compound & space group & method & remark & result \\
\hline
Co$_{2}$InAlO$_{6}$ & No. 146 & r²SCAN+U & - & volume of the conventional unit cell (hexagonal axes) 285.6 Å³; number of formula units Z 3 \\
KClF6 & R-3 & r²SCAN & - & volume of the conventional unit cell (hexagonal axes, 24 atoms) 331.0 Å³; volume per atom 13.79 Å³ \\
NiAsSe & Pmn21 & GGA-PBEsol & - & volume of the conventional unit cell (Z = 2) 99.93 Å³ \\
θ-TaN & No. 187 & GGA-PBE & - & volume of the conventional unit cell 21.86 Å³; number of formula units Z 1 \\
Ba$_{2}$Al$_{4}$AsP$_{3}$ & No. 4 & PET-OMat-S (machine-learned potential) & - & volume of the conventional unit cell 504.0 Å³; number of formula units Z 2 \\
Y$_{5}$Hf$_{3}$N$_{8}$ & No. 166 & GGA-PBEsol & - & volume of the conventional unit cell (hexagonal axes) 623.5 Å³; number of atoms in the cell 48 \\
AuCdGa$_{4}$ & No. 31 & GGA-PBEsol & - & volume of the conventional unit cell 230.3 Å³; number of formula units Z 2 \\
B2 NiAl & Pm-3m & optB88-vdW & - & volume of the conventional unit cell 24.08 Å³; number of formula units Z 1 \\
β-MgH$_{2}$ & No. 205 & GGA-PBEsol & - & volume of the conventional unit cell 109.2 Å³; number of atoms in the cell 12 \\
ordered Cd$_{0.8}$Mg$_{0.2}$Te & No. 44 & MACE-MPA-0 (machine-learned potential) & - & volume of the conventional unit cell (20 atoms) 727.8 Å³ \\
TaNbCN & No. 156 & PET-OMat-S (machine-learned potential) & - & volume of the conventional unit cell (Z = 1) 55.48 Å³ \\
Cu3Au-type HfRh$_{3}$ & - & SCAN & - & volume of the conventional unit cell (Z = 1) 59.55 Å³; volume per atom 14.89 Å³ \\
RbNa$_{2}$BO$_{3}$ & No. 59 & GGA-PBE & - & volume of the conventional unit cell 200.2 Å³; number of atoms in the cell 14 \\
NbWVC$_{3}$ & No. 38 & HSE & - & volume of the conventional unit cell (Z = 2) 123.0 Å³; volume per atom 10.25 Å³ \\
Ti$_{2}$PoSe$_{6}$ & No. 12 & r²SCAN+rVV10 & - & volume of the conventional unit cell (Z = 2) 456.1 Å³ \\
InGa$_{2}$ScO$_{6}$ & No. 8 & LDA & - & volume of the conventional unit cell 227.3 Å³; number of atoms in the cell 20 \\
ScV3O6 & P1 & r²SCAN+U & - & volume of the conventional unit cell (Z = 1) 105.2 Å³; volume per atom 10.52 Å³ \\
AgGaS2 & P-4m2 & optPBE-vdW & - & volume of the conventional unit cell (Z = 1) 89.27 Å³ \\
C7H17Br2MnNO4 & P21 & r²SCAN+rVV10 & - & volume of the conventional unit cell (Z = 2) 620.8 Å³ \\
PbSnTe2 & P4/mmm & PET-OMat-S (machine-learned potential) & - & volume of the conventional unit cell (Z = 1) 137.1 Å³ \\
TmPt2 & Fd-3m & r²SCAN & - & volume of the conventional unit cell (Z = 8) 436.3 Å³ \\
Cs2PbCl2Br2 & I4/mmm & optB88-vdW & - & volume of the conventional unit cell (14 atoms) 555.1 Å³ \\
Rb$_{3}$PdCoO$_{4}$ & No. 63 & PBE+U & - & volume of the conventional unit cell 697.7 Å³; number of formula units Z 4 \\
PbGeS4 & Cmmm & SevenNet-0 (machine-learned potential) & doubtful: it relaxed to a cell whose proportions differ from the given one's by over 8% & volume of the conventional unit cell (Z = 2) 293.5 Å³ \\
SrBaF$_{4}$ & No. 123 & PW91 & - & volume of the conventional unit cell 111.0 Å³; number of formula units Z 1 \\
Heusler YCu$_{2}$In & No. 225 & GGA-PBEsol & - & volume of the conventional unit cell (Z = 4) 279.5 Å³; volume per atom 17.47 Å³ \\
Ba$_{2}$ZnO$_{3}$ & No. 62 & r²SCAN & - & volume of the conventional unit cell 411.8 Å³; number of atoms in the cell 24 \\
CaHF$_{3}$ & No. 33 & GGA-PBE & - & volume of the conventional unit cell 235.6 Å³; number of atoms in the cell 20; volume per atom 11.78 Å³ \\
TaTi$_{3}$Ge$_{2}$ & No. 107 & optB88-vdW & - & volume of the conventional unit cell (Z = 2) 196.8 Å³ \\
C$_{8}$H$_{6}$I$_{2}$N$_{2}$ & No. 29 & PET-MAD-S 1.6+D3(BJ) (machine-learned potential) & - & volume of the conventional unit cell 956.4 Å³; number of atoms in the cell 72 \\
NbSiC$_{2}$ & No. 156 & MACE-MPA-0 (machine-learned potential) & - & volume of the conventional unit cell 149.3 Å³; number of atoms in the cell 12; volume per atom 12.44 Å³ \\
ordered ZnIn$_{0.5}$Ga$_{4.5}$ & No. 141 & r²SCAN & - & volume of the conventional unit cell 897.1 Å³; number of atoms in the cell 48 \\